Computed values

Ga2Al2In3P7 (space group Imm2) by r²SCAN (remark: without LO-TO splitting) => highest zone-center phonon frequency 434 cm⁻¹
InPd4Lu (space group F-43m) by SevenNet-0 (machine-learned potential) => longitudinal speed of sound in a polycrystal 4.051 km/s, transverse speed of sound in a polycrystal 1.581 km/s, elastic Debye temperature 203.3 K
Rh6TaW (space group P-6m2) by MACE-MPA-0 (machine-learned potential) => bulk modulus 309 GPa
TiHfBa2O6 (space group P4mm), oxygen vacancy, site 1b at 0.5 0.5 0.96 by r²SCAN with HSE06 band edges (remark: further charges may be stable) => transition level above valence band (+2/+1) 3.37 eV, transition level below conduction band (+2/+1) 0.68 eV
1L MoSSe (Se side down) on a Ti(11-20) electrode by r²SCAN+rVV10 (remark: the sheet didn't stay whole) => unrelaxed work of separation 3.778 J/m², spacing 2.062 Å, work function of the contact 3.327 eV, change of vacuum level on adding the sheet 2.010 eV
Co2NiO6 (space group Cmce) by r²SCAN+U+rVV10 (remark: elastically unstable) => elastic constant (C11) 366 GPa, elastic constant (C12) 96.8 GPa, elastic constant (C13) 26.2 GPa, elastic constant (C22) 362 GPa, elastic constant (C23) 10.9 GPa, elastic constant (C33) 48.1 GPa
NiCoSrGe2 (space group I-4m2) by r²SCAN => largest spin moment within a sphere 1.39 μB
CsCuVCl6 (space group C2) by r²SCAN+U+rVV10 shifted to the HSE06 gap => refractive index at 589 nm (at 34° from c) 1.72, refractive index at 589 nm (at 38° from a) 1.88, refractive index at 589 nm (along b) 1.90
skutterudite Co2Ge3S3 (space group R-3), O on S's site, site 18f at 0.05 0.45 0.1, in the growth that favours it most by r²SCAN with HSE06 band edges (remark: further charges may be stable) => formation energy with Fermi level in mid gap 1.43 eV
TaHoCa2O6 (space group P2_1/c), at 600 K by r²SCAN => lattice thermal conductivity 1.8 W/(m K), isotopically pure lattice thermal conductivity 1.8 W/(m K), lattice thermal conductivity in 100 nm grains 1.7 W/(m K), lattice thermal diffusivity 0.61 mm²/s, isochoric heat capacity 3.00 MJ/(m³ K), heat capacity weighted anharmonic linewidth percent of frequency 7.4
MnCl3 (space group C2/c) by r²SCAN+U+rVV10 => net magnetic moment 0.0 μB per atom
ThRb2F6 (space group P-62m), fluorine vacancy, site 3g at 0.67 0 0.5 by r²SCAN with HSE06 band edges (remark: further charges may be stable) => emission width at 300 K (hole capture at charge 0) 0.67 eV
SnHfCrO6 (space group P-31c) by r²SCAN+U => Curie temperature 44 K, mean field temperature 59 K, Curie Weiss temperature 59 K, magnon bandwidth 29 meV, spin wave stiffness 59 meV Å², exchange stiffness 0.47 pJ/m
Cr2InTlO8 (space group P-3m1) by r²SCAN shifted to the HSE06 gap => onset of direct absorption at 1 per μm 4.11 eV, computed onset above band gap 0.09 eV, onset of direct absorption at 10 per μm 4.17 eV, direct absorption at 589 nm 0.00 per μm, efficiency of an ideal solar cell 0.5 μm thick by direct absorption 0.0 %
PtZn3 (space group P4/mmm) by GGA-PBEsol => lowest optical phonon at the zone centre (negative if imaginary) 84.00 cm⁻¹
In0.4375Ga0.5625As0.1875P0.8125/InxAl1−xP (x = 0.25) interface (substrate: GaAs(001)) by HSE06 with spin–orbit coupling => electron barrier from the first layer into the second -0.147 eV, hole barrier from the first layer into the second 0.456 eV, computed first layer's gap 1.74 eV, computed second layer's gap 2.05 eV
Ca3SrTa2O9 (space group P-3m1) by TPSS => mean electron effective mass 0.64 electron masses
MgFeIr (space group Imma) by r²SCAN => largest atomic moment 3.06 μB, magnetisation 0.00 T, size of the spin polarisation at Fermi level 0.00 %, lead of parallel spins over the best other order -106 meV per magnetic atom
beta-Si3N4, complex of a silicon vacancy and phosphorus incorporated on the silicon sublattice by HSE (remark: P_Si–v_Si(-5) may not be converged; P_Si–v_Si can rearrange into a lower defect; some electrons of P_Si(-3) may be the host's own; v_Si(-4) may not be converged; v_Si can rearrange into a lower defect) => binding energy (positive if they attract) (Fermi level at the conduction band's bottom) -2.03 eV
Al2MgSc (space group Cmcm) by r²SCAN => states at the Fermi level per eV per atom of its element (Sc 3d) 0.61, states at the Fermi level per eV per atom of its element (Al 3p) 0.22
TlAuBr4 (space group C2/m) by HSE => computed smallest direct gap 1.671 eV
Al8Au4LaSi (space group I4/mmm) by r²SCAN => states at Fermi level with spin-orbit coupling 0.25 per eV per atom
Zr6AgN4 (space group Cmcm) by r²SCAN => interband ε2 (3 eV) 9.8, interband ε2 (5 eV) 6.2
W2V (space group I4/mmm), +1.5% shear strain between [001] and [110] by GGA-PBEsol => lowest optical phonon at the zone centre (negative if imaginary) 165.5 cm⁻¹
CaSc2O4 (space group Fd-3m), N on O's site by r²SCAN with HSE06 band edges (remark: further charges may be stable) => emission width at 300 K (electron capture at charge 0) 0.68 eV
ZnPd4Sc2La (space group R-3m) by r²SCAN => plasma frequency 3.49 eV, rms Fermi velocity 3.79 ×10⁵ m/s, resistivity times mean free path 17.0 ×10⁻¹⁶ Ω m², lowest plasma frequency 2.76 eV, highest plasma frequency 3.80 eV, resistivity times mean free path along best axis 14.6 ×10⁻¹⁶ Ω m²
IrMn2Si (space group F-43m) by r²SCAN => interband ε2 (0.5 eV) 41, interband ε2 (0.75 eV) 32, interband ε2 (1 eV) 33, interband ε2 (1.25 eV) 20, interband ε2 (1.5 eV) 23, interband ε2 (2 eV) 18
GaCuMg6 (space group I4/mmm) by r²SCAN => density 2.946 g/cm³, mean distance to the nearest neighbour 2.883 Å, lattice constant a 4.473 Å, lattice constant c 15.72 Å, mean distance from the Cu site to its 8 nearest neighbours 2.790 Å
NiCu2O3 (space group Pmmn), at 600 K by r²SCAN+U => frequency below which heat is carried (50%) 62 cm-1, frequency below which heat is carried (90%) 218 cm-1
Hf2PdAg (space group P4/mmm) by GGA-PBEsol => lowest optical phonon at the zone centre (negative if imaginary) 70.02 cm⁻¹
Sn3GeSe4 (space group Pm) by r²SCAN+rVV10 and r²SCAN => elastic constant (C44) 18.2 GPa, elastic constant (C55) 21.0 GPa, elastic constant (C66) 35.9 GPa, elastic constant (C15) -0.6 GPa, elastic constant (C25) 1.0 GPa, elastic constant (C35) 1.2 GPa
MnPS3 (space group P-31m), at 300 K by r²SCAN+rVV10 => cubic forces at classical thermal displacements percent of harmonic 16, four phonon percent of heat carrying phonons scattering 8, tunnelling percent of conductivity 3